Calculated properties

## Ag5SnSe6 (C2/m, monoclinic)
r²SCAN results
band centre from the Fermi level (filled shells, Se 4p): -3.01 eV

## HT-YbPdSb
r²SCAN results
band centre from the Fermi level (filled shells, Sb 5s): -9.97 eV
electrons per atom (filled shells, Sb 5p): 3.5
band centre from the Fermi level (filled shells, Sb 5p): -3.19 eV